{"formula": "Zn2GaO3(NO3)", "sg": "P21/c", "xc": "r2SCAN+rVV10", "total magnetic moment [μB per formula unit]": 0.00}
{"formula": "Cr2TiO5", "sg": "Cmcm, #63", "xc": "r2SCAN+U", "total magnetic moment [μB per formula unit]": 6.0}
{"formula": "MgNi5P", "sg": "P4/mmm, #123", "xc": "r2SCAN meta-GGA", "total magnetic moment [μB per formula unit]": 0.22}
{"formula": "ThMnFeAl2", "sg": "I-4m2, #119", "xc": "r2SCAN meta-GGA", "total magnetic moment [μB per formula unit]": 1.29}